{"compound": "Si(111) with an Y3Si5 overlayer, with W segregated at the interface", "method": "r²SCAN", "interface energy [J/m²]": 0.91}
{"compound": "RhSi on Si(001), with segregated B", "method": "r²SCAN", "interface energy [J/m²]": 1.40}